First-principles data

GW (G0W0@r²SCAN) run on silver disilicate in P2/c, no. 13 finished: calculated min. direct gap = 1.771 eV
r²SCAN+rVV10 with HSE06 band edges run on R-3m Bi(0001) on I-42d AgAlS2(110) (remark: this method failed a lab check: a barrier's change between two metals on one substrate) finished: n-SBH = 1.35 eV, p-SBH = 1.84 eV
r²SCAN run on tetragonal diindium trisulfide, at a temperature of 300 K finished: median mean free path of heat carriers = 80 nm, median vg (heat carriers) = 2.4 km/s, median relaxation time of heat-carrying phonons = 35 ps
r²SCAN run on Fe₂Ir₃Ni in Cmmm, no. 65 finished: first-neighbor distance r(Ni–Ir) = 2.59 angstrom, first-neighbor distance r(Fe–Ir) = 2.60 angstrom
r²SCAN run on Ba2Sr3Ge3Si4 in P-62m finished: average Bader volume of Ba = 30.1 Å3, average Bader volume of Sr = 20.3 Å3, average Bader volume of Ge = 33.9 Å3, average Bader volume of Si = 25.9 Å3
r²SCAN run on NbRh₅Zn₄ in P4/mmm, no. 123 finished: ε1 at 633 nm = 1.2, imaginary permittivity ε″ at 633 nm = 20
r²SCAN run on Hf2Ir5Ga in Pbam finished: ε″ (interband, 3 eV) = 26, ε″ (interband, 5 eV) = 14
r²SCAN run on Ir₅Te₁₀Tl₃ in C2/m, no. 12 finished: calculated band gap = 0.0 eV
r²SCAN run on AuO₆P₂ in C2/c, no. 15 finished: formation enthalpy = -1.7 eV per atom
GGA-PBEsol run on Mo₂NiPtTi₈ in I4/mmm, no. 139 finished: minimum optical phonon frequency ω_min at the Γ point (imaginary modes negative) = 49.11 1/cm
r²SCAN+rVV10 run on La₄N₂Se₃ in C2/c, no. 15, (110) surface, top layer Se, then La finished: surface energy σ = 1.0 J/m2
HSE run on HgCd2Se3 in Cc finished: calculated band gap = 0.9 eV
r²SCAN run on PdRhY₂ in P4/mmm, no. 123 finished: ρλ along the worst axis = 11.3 ×10⁻¹⁶ Ω m²
r²SCAN run on GeTiZr in P6̄2m, no. 189 finished: Drude plasma energy ħΩ_p = 2.60 eV, RMS Fermi velocity = 2.93 ×10⁵ m/s, figure of merit ρ0λ = 22.6 ×10⁻¹⁶ Ω m², lowest free-carrier plasma energy = 1.73 eV, maximum plasma frequency = 3.77 eV, best-axis ρλ = 10.5 ×10⁻¹⁶ Ω m²
HSE run on Cu6Fe2SnS8 in P-4m2, (100) surface, ending in Cu2S2 over CuFe2S2, from the bulk band edges finished: E_vac − E_CBM = 5.3 eV
r²SCAN run on chalcopyrite silver indium disulfide in I4̄2d, no. 122 finished: electron effective mass mn* (density of states) = 0.14 m_e, electron effective density of states (Nc) at 300 K = 1.3e+18 per cm³, energy of the next conduction band above the lowest one = 2.23 eV, hole effective mass mp* = 0.81 m_e, valence-band density-of-states effective mass = 0.89 m_e, effective density of states at the valence band edge at 300 K = 2.1e+19 per cm³
r²SCAN+rVV10 run on Br₇In₂KSn₂ in Imm2, no. 44 finished: effective mass of electrons along the crystallographic a axis = 0.38 m_e, electron effective mass along b = 1.2 m_e, electron effective mass along [001] = 1.3 m_e
r²SCAN run on Ba5Pd2Au in I4/mcm (remark: metallic, and in good metals electrons carry most of the heat) finished: B/G = 3.07, longitudinal acoustic velocity = 2.35 km/s, transverse sound velocity = 1.12 km/s, mean sound velocity vm = 1.26 km/s, Debye temperature TD = 113 K, minimal lattice thermal conductivity (k_min) = 0.23 W/(m K)
r²SCAN + spin-orbit coupling run on antimony sulfide bromide in Pnma, no. 62, p-type conduction finished: thermoelectric power (TEP) at 300 K with doping of 1e+18 per cubic centimetre = 561 μV/K, thermoelectric power (TEP) at 300 K with doping of 1e+19 per cubic centimetre = 365 μV/K, thermoelectric power (TEP) at 300 K with doping of 1e+20 per cubic centimetre = 191 μV/K, thermoelectric power (TEP) at 300 K with doping of 1e+21 per cubic centimetre = 95 μV/K
r²SCAN run on pyrite-type osmium diselenide, (111) surface finished: surface energy σ = 1.5 J/m2
r²SCAN run on CrN₄Ti₃ in Pm3̄m, no. 221 finished: maximum local magnetic moment = 2.29 Bohr magnetons, μ_0M_s = 0.37 T, absolute DOS spin polarization at EF = 5 %, energy gain of the FM state over the most stable alternative spin configuration = 34 meV per magnetic atom
r²SCAN+rVV10 run on AuCu₂Zn in I4̄m2, no. 119 finished: cell volume per atom = 13 A^3/atom
r²SCAN run on Zr2Pd4Au3 in C2/m finished: B0 = 172 GPa
r²SCAN+rVV10 run on C12H38CuO14S8 in P-1 finished: copper electric field gradient (Vzz) = -18.7 ×10²¹ V/m², quadrupole asymmetry parameter for copper = 0.20, magnitude of CQ(Cu) = 99.3 MHz, max. NQR freq. (Cu) = 50.0 MHz
r²SCAN+rVV10 with HSE06 band edges run on cubic AgSbF₆(110) with a cubic FeCo(110) overlayer (remark: this method failed a lab check: a barrier's change between two metals on one substrate) finished: n-SBH = 0.859 eV, p-SBH = 2.48 eV
r²SCAN+rVV10 run on C₁₀H₈I₂N₂O₂Pb in C2/c, no. 15 finished: elastic constant C44 = 2.7 GPa, elastic constant C55 = 8.6 GPa, elastic constant C66 = 4.1 GPa, elastic constant C15 = 0.5 GPa, elastic constant C25 = -5.1 GPa, elastic constant C35 = 1.7 GPa
r²SCAN+rVV10 shifted to the HSE06 gap run on Cs2NaNpBr6 in Fm-3m finished: direct absorption onset at α = 10 μm⁻¹ = 4.85 eV, direct contribution to the absorption coefficient at 589 nm = 0.00 per μm, limiting efficiency of a 0.5-micrometre-thick solar cell based on the direct absorption spectrum = 0.1 %
r²SCAN run on Cr₂Ta₅ in R3̄m, no. 166, (0001) plane strained biaxially by +1.5%, remaining dimensions unchanged finished: average nearest-neighbor distance ⟨dNN⟩ = 2.635 angstrom, shortest center-to-vertex distance in the Ta coordination polyhedron = 2.604 angstrom, first-shell Ta bond distance (max.) = 3.237 angstrom
HSE06 + spin-orbit coupling run on zirconium trisulphide in P2₁/m, no. 11, electrons as charge carriers finished: thermoelectric power (TEP) at 900 K with doping of 1e+18 per cubic centimetre = -642 μV/K, thermoelectric power (TEP) at 900 K with doping of 1e+19 per cubic centimetre = -444 μV/K, thermoelectric power (TEP) at 900 K with doping of 1e+20 per cubic centimetre = -248 μV/K, thermoelectric power (TEP) at 900 K with doping of 1e+21 per cubic centimetre = -90 μV/K
r²SCAN run on CuZn₅ in P6̄2m, no. 189 finished: unscreened intraband plasma energy = 7.75 eV, minimum Drude plasma frequency over polarization directions = 7.37 eV, lowest volume plasmon energy Ep = 12.08 eV, solar absorptance at zero transmittance = 27 %, daylight transmission at 10 nm thickness = 9 %, hyperbolic bandwidth = 0.00 eV
HSE run on barium metatantalate in Pbam, no. 55, (100) surface, top layer O, then O and O, from the bulk band edges finished: surface ionization potential (IP) = 7.1 eV
r²SCAN run on layered LiO₂Ti in R3̄m, no. 166 (remark: the magnetic order is undecided) finished: net spin moment = 0.0 μ_B/atom